Simulation summary

ScIr3Si7 (space group R-3c) / HSE06 + spin-orbit coupling / undoped conductivity over relaxation time (300 K) 3.1 ×10¹⁸ per Ω m s / undoped conductivity over relaxation time (600 K) 5.3 ×10¹⁸ per Ω m s / undoped conductivity over relaxation time (900 K) 7.9 ×10¹⁸ per Ω m s
hexagonal AgY3SiS7 (space group No. 173) / r2SCAN meta-GGA / electron density of states mass 1.6 m_e / effective density of conduction states at 300 K 5.1e+19 per cm³ / distance to the next conduction band 0.46 eV / hole mass 1.2 m_e / hole density of states mass 1.9 m_e / effective density of valence states at 300 K 6.7e+19 per cm³